Computed values

TaSeS (P63mc)
functional: r2SCAN+D4
remark: the magnetic order is undecided
net spin moment: 0.2 μB/atom

K3LuV2O8 (P-3m1)
functional: r2SCAN
net spin moment: 0.0 μB/atom

LuOF (Pca21)
functional: HSE06
net spin moment: 0.0 μB/atom

Na5CN2 (R-3m)
functional: r2SCAN
net spin moment: 0.0 μB/atom

Sr2ThMn2As4 (R-3m)
functional: r2SCAN
net spin moment: 0.0 μB/atom

NaInBi2 (P4/mmm)
functional: r2SCAN
net spin moment: 0.0 μB/atom

CaRh2P2 (I4/mmm)
functional: r2SCAN
net spin moment: 0.0 μB/atom

Ra3AcRhO6 (R-3c)
functional: r2SCAN
net spin moment: 0.0 μB/atom